Calculated properties

## Ca2Cu3ZnGa4 (P-4m2, tetragonal), neutral Ca-on-Ga antisite defect (Ca_Ga) (site 2 of 3), vs. pure elements, 30 atoms/cell
r2SCAN-L results
remark: doubtful: it includes the strain energy of another functional's geometry
E_f: 1.20 eV

## Sc6Ru5Co (Immm, orthorhombic), neutral Co-on-Ru antisite defect (Co_Ru) (site 2 of 3), vs. pure elements, 24 atoms/cell
r2SCAN+rVV10 results
E_f: 0.60 eV

## GeSeS (P21/c, monoclinic), neutral missing Se atom (v_Se), in the selenium-rich limit
r2SCAN+rVV10 results
E_f: 1.86 eV

## NbW3S6Se2 (P-6m2, hexagonal), neutral Se-on-W antisite defect (Se_W) (site 2 of 2), vs. pure elements, 36 atoms/cell
r2SCAN+rVV10 results
E_f: 5.83 eV

## CaSn (Cmcm), neutral Sn vacancy, Sn-rich
r2SCAN results
E_f: 1.73 eV

## ordered ZnIn0.5Al1.5O4 (R-3m, rhombohedral), neutral Al-on-Zn antisite defect (Al_Zn), vs. pure elements, 28 atoms/cell
r2SCAN+D4 results
E_f: -0.70 eV

## Pb2CdSSe2 (I4mm, tetragonal), neutral missing S atom (v_S), vs. pure elements, 30 atoms/cell
r2SCAN+SOC results
remark: doubtful: it includes the strain energy of another functional's geometry
E_f: 2.28 eV

## Al(SO4)F (P-1, triclinic), neutral missing O atom (v_O), in the oxygen-rich limit
r2SCAN results
E_f: 3.26 eV

## Cs2GeBr6 (Fm-3m, cubic), neutral Br-on-Ge antisite defect (Br_Ge), vs. pure elements, 36 atoms/cell
BEEF-vdW results
remark: doubtful: it includes the strain energy of another functional's geometry
E_f: 3.91 eV

## kappa-Zr9Mo4O3, neutral missing Zr atom (v_Zr), Wyckoff site 6h, x = 0.45, y = 0.91, z = 0.25, zirconium-rich growth
r2SCAN results
E_f: 2.86 eV

## HfTiZnGa (I-4m2, tetragonal), neutral Ti-on-Ga antisite defect (Ti_Ga), vs. pure elements, 32 atoms/cell
r2SCAN results
E_f: 1.58 eV

## Ta5GaB2 (Fmmm, orthorhombic), neutral missing Ga atom (v_Ga), vs. pure elements, 32 atoms/cell
BEEF-vdW results
E_f: 3.84 eV

## Ba4SiP4 (P-43n, cubic), neutral missing P atom (v_P), Wyckoff position 24i (0.1, 0.35, 0.61), P-rich limit
r2SCAN+rVV10 results
E_f: 2.94 eV